At the DFT (r2SCAN) level, zinc metagermanate ilmenite (at 600 K) shows a lattice thermal conductivity of 4.6 W m⁻¹ K⁻¹, an isotopically pure κ_ph of 4.6 W m⁻¹ K⁻¹, a lattice thermal conductivity κ_L for 100 nm grains of 3.7 W m⁻¹ K⁻¹, a lattice component of thermal diffusivity of 1.2 mm²/s, a C_V/V of 3.85 MJ/(m³ K) and a heat-capacity-weighted relative anharmonic linewidth (% of phonon frequency) of 4.1. At the DFT (r2SCAN) level, a (100)-oriented surface of SrAl2O4 (strontium aluminate) [No. 4] (top layer O, then 2 O, from the bulk band edges) shows a CBM depth below vacuum of 1.68 eV. At the r2SCAN+rVV10 level, CuMnTe2 [No. 115] shows a number of 3d electrons per copper atom in filled states of 9.7, a centroid of the occupied Cu 3d PDOS (E_F = 0) of -2.41 eV, a number of 3d electrons per manganese atom in filled states of 5.4, a centroid of the occupied Mn 3d PDOS (E_F = 0) of -3.26 eV, a number of 5s electrons per tellurium atom in filled states of 1.8 and a centroid of the occupied Te 5s PDOS (E_F = 0) of -11.16 eV. According to DFT (r2SCAN), YBeZn4 [P-6m2] has a shear modulus μ of 61 GPa and a modulus of elasticity of 151 GPa. According to DFT (r2SCAN), BaFeCd2H8 [P-3m1] has a number of 1s electrons per hydrogen atom in filled states of 1.4 and a normalized first moment of the occupied H 1s projected density of states about the VBM of -3.48 eV. At the optB88-vdW level, the (010) AsGa3InN3 surface [No. 8] (7.0 Å film) shows a calculated smallest valence-to-conduction band gap at the same k-point of 0.601 eV. At the PBEsol+DMFT level, Co3NP [No. 63] shows a largest lasting magnetic moment of any d shell in the paramagnetic regime of 0.094 Bohr magnetons, a largest equal-time local magnetic moment of any d shell of 1.458 Bohr magnetons and a mass enhancement factor of 1.348. According to DFT (r2SCAN), GaInMg3O6 [No. 160] (at 600 K) has a κ_L,a of 12 W m⁻¹ K⁻¹, a lattice thermal conductivity along the b axis of 12 W m⁻¹ K⁻¹ and a c-axis lattice thermal conductivity of 4.9 W m⁻¹ K⁻¹. At the HSE12 level, the (111) H6Mg2Ru surface [No. 225] (11.4 Å film) shows a calculated smallest valence-to-conduction band gap at the same k-point of 4.978 eV. At the r2SCAN+rVV10 with HSE06 band edges level, an orthorhombic Si2CN4(100)/cubic CuI(110) junction shows a VBO (Si2CN4 − CuI) of -2.24 eV and a CBO (Si2CN4 − CuI) of 0.970 eV. According to r2SCAN+D3(BJ)-ATM, a neutral Bi antisite on the Ti site in Bi4Hf3Ti [No. 59] (32-atom cell) has a density of electronic states g(E) within roughly 0.4 eV on either side of the Fermi level of 0.620 states/eV per atom. According to r2SCAN+rVV10, BiMnSi2 [No. 123] has a calculated bandgap energy of 0.00 eV. At the hybrid DFT (HSE06) level, Cs3SrPb2Cl9 [P-3m1] shows a calculated smallest direct gap of 4.18 eV, a calculated band gap with SOC of 3.19 eV and a calculated smallest same-k valence-to-conduction gap with SOC of 3.19 eV. At the TASK level, O4Sn3Zn [No. 25] shows a calculated bandgap energy of 1.29 eV. According to DFT (r2SCAN), Al2B2Mn5 [No. 64] has a second-order elastic constant C44 of 96.7 GPa, a second-order elastic constant C55 of 108 GPa and a second-order elastic constant C66 of 76.9 GPa. At the r2SCAN+D3(BJ) level, In substituting for Al in V3Al [Pm-3n] (12.5% In) shows a density of electronic states g(E) within roughly 0.4 eV on either side of the Fermi level of 1.349 states/eV per atom.